Simulation summary

When C2H6NaO3PSe (space group P21/c) is calculated with r2SCAN+rVV10 shifted to the HSE06 gap, the onset of direct absorption at 1 per μm is 5.36 eV, the theoretical onset above band gap is 0.20 eV, the onset of direct absorption at 10 per μm is 6.62 eV, the direct absorption at 589 nm is 0.00 per μm and the efficiency of an ideal solar cell 0.5 μm thick by direct absorption is 0.0 %.
When RbAuO (space group I4/mmm) is calculated with r2SCAN shifted to the HSE06 gap, the onset of direct absorption at 1 per μm is 3.46 eV, the theoretical onset above band gap is 0.73 eV, the onset of direct absorption at 10 per μm is 4.04 eV, the direct absorption at 589 nm is 0.00 per μm and the efficiency of an ideal solar cell 0.5 μm thick by direct absorption is 1.1 %.
We ran r2SCAN+U shifted to the HSE06 gap on MgMnF6 (space group R-3) and found that its onset of direct absorption at 1 per μm is 5.39 eV, its theoretical onset above band gap is 0.20 eV, its onset of direct absorption at 10 per μm is 6.05 eV, its direct absorption at 589 nm is 0.00 per μm and its efficiency of an ideal solar cell 0.5 μm thick by direct absorption is 0.0 %.
We ran r2SCAN+U shifted to the HSE06 gap on Ce₂BrCl₅ (space group Pm, No. 6) and found that its onset of direct absorption at 1 per μm is 4.68 eV, its theoretical onset above band gap is 0.05 eV, its onset of direct absorption at 10 per μm is 6.66 eV, its direct absorption at 589 nm is 0.00 per μm and its efficiency of an ideal solar cell 0.5 μm thick by direct absorption is 0.0 %.
When Co₆OF₁₁ (space group P1, No. 1) is calculated with r2SCAN+U shifted to the HSE06 gap, the onset of direct absorption at 1 per μm is 2.90 eV, the theoretical onset above band gap is 0.15 eV, the onset of direct absorption at 10 per μm is 2.93 eV, the direct absorption at 589 nm is 0.00 per μm and the efficiency of an ideal solar cell 0.5 μm thick by direct absorption is 5.2 %.
We ran r2SCAN+U+rVV10 shifted to the HSE06 gap on Mn₂VBr₆ (space group C2/m, No. 12) and found that its onset of direct absorption at 1 per μm is 3.89 eV, its theoretical onset above band gap is 0.34 eV, its onset of direct absorption at 10 per μm is 5.57 eV, its direct absorption at 589 nm is 0.00 per μm and its efficiency of an ideal solar cell 0.5 μm thick by direct absorption is 0.2 %.
We ran r2SCAN+rVV10 shifted to the HSE06 gap on C₅H₁₅Cl₂NPW (space group P-1, No. 2) and found that its onset of direct absorption at 1 per μm is 3.20 eV, its theoretical onset above band gap is 0.04 eV, its onset of direct absorption at 10 per μm is 4.22 eV, its direct absorption at 589 nm is 0.00 per μm and its efficiency of an ideal solar cell 0.5 μm thick by direct absorption is 1.4 %.
When NaSnBrCl₂ (space group P2₁/m, No. 11) is calculated with r2SCAN+rVV10 shifted to the HSE06 gap, the onset of direct absorption at 1 per μm is 3.53 eV, the theoretical onset above band gap is 0.21 eV, the onset of direct absorption at 10 per μm is 3.86 eV, the direct absorption at 589 nm is 0.00 per μm and the efficiency of an ideal solar cell 0.5 μm thick by direct absorption is 1.1 %.
We ran r2SCAN+rVV10 shifted to the HSE06 gap on C₈H₁₆N₂O₆S (space group C2/c, No. 15) and found that its onset of direct absorption at 1 per μm is 4.26 eV, its theoretical onset above band gap is 0.00 eV, its onset of direct absorption at 10 per μm is 4.27 eV, its direct absorption at 589 nm is 0.00 per μm and its efficiency of an ideal solar cell 0.5 μm thick by direct absorption is 0.0 %.
We ran r2SCAN+U+rVV10 shifted to the HSE06 gap on FeGaCl₅ (space group C2/c, No. 15) and found that its onset of direct absorption at 1 per μm is 4.09 eV, its theoretical onset above band gap is 0.09 eV, its onset of direct absorption at 10 per μm is 4.96 eV, its direct absorption at 589 nm is 0.00 per μm and its efficiency of an ideal solar cell 0.5 μm thick by direct absorption is 0.0 %.
We ran r2SCAN shifted to the HSE06 gap on Gd6MoO12 (space group R-3) and found that its onset of direct absorption at 1 per μm is 3.56 eV, its theoretical onset above band gap is 0.07 eV, its onset of direct absorption at 10 per μm is 4.11 eV, its direct absorption at 589 nm is 0.00 per μm and its efficiency of an ideal solar cell 0.5 μm thick by direct absorption is 1.0 %.
When C₂₀H₂₈N₄NiO₁₄ (space group P-1, No. 2) is calculated with r2SCAN+rVV10 shifted to the HSE06 gap, the onset of direct absorption at 1 per μm is 4.25 eV, the theoretical onset above band gap is 0.01 eV, the onset of direct absorption at 10 per μm is 4.99 eV, the direct absorption at 589 nm is 0.00 per μm and the efficiency of an ideal solar cell 0.5 μm thick by direct absorption is 0.0 %.